- Ca2Cu3In5 (Cmc21): r²SCAN average QTAIM charge of Ca 1.35 e, average QTAIM charge of Cu -0.61 e, average QTAIM charge of In -0.17 e
- BaF6Nb (R-3m): r²SCAN average QTAIM charge of Ba 1.79 e, average QTAIM charge of Nb 2.75 e, average QTAIM charge of F -0.76 e
- Ba8O24Ta7 (P3m1): r²SCAN average QTAIM charge of Ba 1.60 e, average QTAIM charge of Ta 2.76 e, average QTAIM charge of O -1.34 e
- Bi4Pd5 (C2/m): r²SCAN average QTAIM charge of Pd -0.37 e, average QTAIM charge of Bi 0.46 e
- CPd2Y6 (P21/c): r²SCAN average QTAIM charge of Y 1.39 e, average QTAIM charge of Pd -2.74 e, average QTAIM charge of C -2.40 e
- LaNaSe4Sn2 (P2/m): r²SCAN+rVV10 average QTAIM charge of Na 0.85 e, average QTAIM charge of La 1.79 e, average QTAIM charge of Sn 0.97 e, average QTAIM charge of Se -1.15 e
- HfNiP (P-6m2): r²SCAN average QTAIM charge of Hf 1.81 e, average QTAIM charge of Ni -0.64 e, average QTAIM charge of P -1.17 e
- SiSr2Zn (Amm2): r²SCAN average QTAIM charge of Sr 1.29 e, average QTAIM charge of Zn -0.96 e, average QTAIM charge of Si -1.62 e